Computed values

[PET-OMat-S (machine-learned potential)] Ta2W3Ru4 (P-3m1, #164): average volume per atom = 16 Å³ per atom
[r2SCAN] EuY2Cu2Al7 (R-3m, #166): ρλ product along the least favorable axis = 31.6 ×10⁻¹⁶ Ω m²
[r²SCAN+D3(BJ)] Sn2VReS8 (Imm2) (remark: without LO-TO splitting): highest optical phonon frequency at Γ = 425 1/cm
[r2SCAN] melilite-type Ca2BeSi2O7: convex hull distance ΔE_hull = 0.0 meV atom⁻¹, cohesive energy of the solid = 6.34 eV atom⁻¹, mass per unit volume = 3.12 g cm⁻³; vs experiment: density = 3.113 g/cm³ (gugiaite, X-ray density)
[r²SCAN+rVV10] ordered W0.25Mo0.75Te0.5Se0.5S (P3m1, #156): σ_abs/V for a small spherical nanoparticle in water at λ = 400–700 nm = 5.7 μm²/μm³, σ_abs/V for a small spherical nanoparticle in water at λ = 700–1350 nm = 0.98 μm²/μm³
[DD-RSH-CAM] HfSi3C4 (P-4m2): calculated minimum direct energy gap = 1.834 eV
[r2SCAN] iridium dioxide (IrO2) (Pa-3, #205), neutral iridium vacancy defect (Vac(Ir)), at the Ir-rich extreme: unrelaxed defect formation energy = 4.79 eV
[r2SCAN] C (Fd-3m): compression modulus = 451 GPa; vs experiment: bulk modulus = 443 GPa (diamond, 298 K)